Calculated properties

Compound; Space group; System; Method; Remark; Result
rhombohedral lanthanum aluminate (11-20) covered by titanium disilicide (021) [Cmcm]; -; -; r2SCAN+rVV10; this method failed a lab check: work of separation; work of separation 1.35 J/m²
BCl3; P63/m; -; r2SCAN+rVV10; -; "elastic constant (C11) 18.5 GPa; elastic constant (C12) 3.1 GPa; elastic constant (C13) 4.1 GPa; elastic constant (C33) 14.0 GPa; elastic constant (C44) 3.3 GPa"
CuAg2Sr; R3m; -; r²SCAN; -; "resistivity from phonons at 300 K (in the basal plane) 9.535 μΩ cm; resistivity from phonons at 300 K (along c) 28.34 μΩ cm; electron-phonon coupling constant λ 0.322; electrons' mean free path at 300 K 12.73 nm"
ZnPt2Pd2; Immm; -; r²SCAN; -; states at Fermi level with spin-orbit coupling 0.97 per eV per atom
DyLi3Sb2; P-3m1; lithium vacancy (V_Li), site 1a at 0 0 0; HSE06; 4f levels left out; "transition level above valence band (0/-1) 0.00 eV; transition level below conduction band (0/-1) 0.12 eV"
Ba3BAsS7 (010); Pnma; terminated by half a layer of S, with half a layer of S and Ba3BAsS3 beneath; r2SCAN+rVV10; -; surface energy 0.46 J/m2
CuPt-ordered In0.5Ga0.5P; -; gallium self-interstitial (Ga_i); r2SCAN with HSE06 band edges; further charges may be stable; "zero phonon line (electron capture at charge +2) 0.91 eV; relaxation energy (electron capture at charge +2) 0.24 eV; emission peak if radiative (electron capture at charge +2) 0.66 eV; emission width at 300 K (electron capture at charge +2) 0.27 eV"
Gd4Na5Si4O16F; I-4; -; r²SCAN; -; mean spins with what they induce (Gd) 7 μB